When Pb3Sn2Se4Te (R3m) is calculated with DFT-PBEsol, the elastic tensor component C44 is 48.41 GPa, the Poisson's ratio from the Hill-averaged bulk and shear moduli is 0.257, the speed of sound (longitudinal, polycrystalline) is 3.485 km/s, the v_t (polycrystal) is 1.994 km/s and the Debye temperature (elastic) is 216.0 K.
We ran PET-MAD-S 1.6 (machine-learned potential) on tetragonal BaLaPd2 (P4/mmm) and found that its elastic tensor component C44 is 7.53 GPa, its Poisson's ratio from the Hill-averaged bulk and shear moduli is 0.371, its speed of sound (longitudinal, polycrystalline) is 2.948 km/s, its v_t (polycrystal) is 1.335 km/s and its Debye temperature (elastic) is 149.8 K.
We ran DFT-PBEsol on cubic BaCaAuP (F-43m) and found that its elastic tensor component C44 is 12.69 GPa, its Poisson's ratio from the Hill-averaged bulk and shear moduli is 0.325, its speed of sound (longitudinal, polycrystalline) is 3.427 km/s, its v_t (polycrystal) is 1.745 km/s and its Debye temperature (elastic) is 197.4 K.
When Cs2SiCl5Br (I4mm) is calculated with PET-MAD-S 1.6 (machine-learned potential), the elastic tensor component C44 is 8.22 GPa, the Poisson's ratio from the Hill-averaged bulk and shear moduli is 0.258, the speed of sound (longitudinal, polycrystalline) is 2.457 km/s, the v_t (polycrystal) is 1.403 km/s and the Debye temperature (elastic) is 147.8 K.
We ran MACE-MPA-0 (machine-learned potential) on Ti3Cu2Ga3 (P-62m) and found that its elastic tensor component C44 is 78.26 GPa, its Poisson's ratio from the Hill-averaged bulk and shear moduli is 0.299, its speed of sound (longitudinal, polycrystalline) is 5.241 km/s, its v_t (polycrystal) is 2.808 km/s and its Debye temperature (elastic) is 377.9 K.
We ran PET-OMat-S (machine-learned potential) on hexagonal ordered SrCuP0.5As0.5 (P-6m2) and found that its elastic tensor component C44 is 34.70 GPa, its Poisson's ratio from the Hill-averaged bulk and shear moduli is 0.225, its speed of sound (longitudinal, polycrystalline) is 4.701 km/s, its v_t (polycrystal) is 2.800 km/s and its Debye temperature (elastic) is 330.0 K.
When tetragonal VPd2Zn (P4/mmm) is calculated with PET-OMAD-S (machine-learned potential), the elastic tensor component C44 is 103.6 GPa, the Poisson's ratio from the Hill-averaged bulk and shear moduli is 0.317, the speed of sound (longitudinal, polycrystalline) is 5.285 km/s, the v_t (polycrystal) is 2.738 km/s and the Debye temperature (elastic) is 381.4 K.
We ran PET-OMat-S (machine-learned potential) on tetragonal BaCuGaSi2 (I-4m2) and found that its elastic tensor component C44 is 43.44 GPa, its Poisson's ratio from the Hill-averaged bulk and shear moduli is 0.279, its speed of sound (longitudinal, polycrystalline) is 4.622 km/s, its v_t (polycrystal) is 2.558 km/s and its Debye temperature (elastic) is 311.5 K.
We ran PET-OMat-S (machine-learned potential) on tetragonal NiRhCu6 (P4/mmm) and found that its elastic tensor component C44 is 92.90 GPa, its Poisson's ratio from the Hill-averaged bulk and shear moduli is 0.364, its speed of sound (longitudinal, polycrystalline) is 4.930 km/s, its v_t (polycrystal) is 2.277 km/s and its Debye temperature (elastic) is 333.4 K.
When trigonal Hf6GaAs2 (P3) is calculated with MACE-MPA-0 (machine-learned potential), the elastic tensor component C44 is 88.78 GPa, the Poisson's ratio from the Hill-averaged bulk and shear moduli is 0.304, the speed of sound (longitudinal, polycrystalline) is 4.196 km/s, the v_t (polycrystal) is 2.228 km/s and the Debye temperature (elastic) is 277.1 K.
We ran PET-OMat-S (machine-learned potential) on tetragonal Cr2PtPdNi2 (P4/mmm) (remark: not the ground state) and found that its elastic tensor component C44 is 130.3 GPa, its Poisson's ratio from the Hill-averaged bulk and shear moduli is 0.281, its speed of sound (longitudinal, polycrystalline) is 5.307 km/s, its v_t (polycrystal) is 2.928 km/s and its Debye temperature (elastic) is 417.2 K.
We ran DFT-r2SCAN on K2Mg2AsBi (P4mm) and found that its elastic tensor component C44 is 12.34 GPa, its Poisson's ratio from the Hill-averaged bulk and shear moduli is 0.227, its speed of sound (longitudinal, polycrystalline) is 3.577 km/s, its v_t (polycrystal) is 2.126 km/s and its Debye temperature (elastic) is 225.3 K.
We ran PET-OMat-S (machine-learned potential) on MgCu2SiS4 (I-42m) and found that its elastic tensor component C44 is 41.10 GPa, its Poisson's ratio from the Hill-averaged bulk and shear moduli is 0.327, its speed of sound (longitudinal, polycrystalline) is 5.844 km/s, its v_t (polycrystal) is 2.962 km/s and its Debye temperature (elastic) is 370.9 K.
We ran DFT-PBEsol on cubic HfZrMoIr (F-43m) and found that its elastic tensor component C44 is 76.11 GPa, its intraband plasma frequency ω_p (isotropic average) is 5.451 eV, its ρ × λ (directional average) is 8.608 10⁻¹⁶ Ω m², its Poisson's ratio from the Hill-averaged bulk and shear moduli is 0.307, its speed of sound (longitudinal, polycrystalline) is 4.868 km/s and its v_t (polycrystal) is 2.568 km/s.